Simulation summary

Q: What does r2SCAN+rVV10 give for the zirconium titanium sulfide Zr2TiS6 (C2/m)?
A: The square root of the a-axis mean-square displacement of S at 298 K is 0.097 angstrom, the root-mean-square displacement of sulfur atoms along b at 298 K is 0.084 angstrom and the rms thermal displacement of S atoms parallel to c at 298 K is 0.094 angstrom.